Computed values

formula	symmetry	functional	remark	result
film of TaC (100) on trigonal Si3N4 (10-10)	-	r²SCAN+rVV10	this method failed a lab check: work of separation	work of separation 2.08 J/m²
monoclinic HoP5O14	#15	DFT (r2SCAN)	4f levels left out	energy above hull 0.0 meV/atom; density 3.54 g/cm³